{"compound": "Cs3RbOBr2", "space_group": "Immm", "method": "HSE06", "calculated direct band gap [eV]": 1.746}
{"compound": "Sr2LuNbO6 double perovskite", "method": "r2SCAN with spin–orbit coupling", "valence-band spin splitting [meV]": 0.00, "spin-splitting parameter α of the valence band [eV Å]": 0.00, "spin splitting of the conduction band [meV]": 0.00, "CB spin-splitting coefficient α [eV Å]": 0.00}